Calculated properties

1. NaCs<sub>3</sub>Te (Pm-3m): SOGGA volume of the conventional unit cell (Z = 1) 386.9 Å³
2. AuPdSrSi<sub>2</sub> (I-4m2): DFT-r2SCAN volume of the conventional unit cell 191.1 Å³, number of atoms in the cell 10
3. NbB (I4<sub>1</sub>/amd): DFT-r2SCAN cell volume V (16 atoms) 182.7 Å³, volume per atom 11.42 Å³
4. AlRh<sub>4</sub>Ta<sub>3</sub> (P4/mmm): DFT-PBE unit cell volume 123.4 Å³, number of formula units Z 1
5. C15 Al<sub>2</sub>Sc: DFT-PBEsol unit cell volume (24 atoms) 426.4 Å³
6. Al5Sc3 (Cmmm): PET-OMAD-S (machine-learned potential) unit-cell volume (Z = 2) 288.2 Å³
7. AlGaP<sub>2</sub> (P-4m2): GFN1-xTB (tight binding) unit cell volume 87.65 Å³, number of formula units Z 1
8. Pb2HgZnS4 (P3m1): DFT (LDA) volume of the conventional unit cell 211.2 Å³, number of formula units Z 1
9. TaLiO<sub>3</sub> (P4/mbm): AM05 volume of the conventional unit cell (10 atoms) 113.4 Å³, volume per atom 11.34 Å³
10. Ta4VMn5 (P4/mmm): r2SCAN+rVV10 conventional cell volume (Z = 1) 135.4 Å³, volume per atom 13.54 Å³
11. GaLa<sub>3</sub>N (Pm-3m): DFT-r2SCAN volume of the unit cell (Z = 1) 130.3 Å³
12. Nb2Pt3 (Immm): DFT-HSE06 volume of the unit cell 158.7 Å³, number of atoms in the cell 10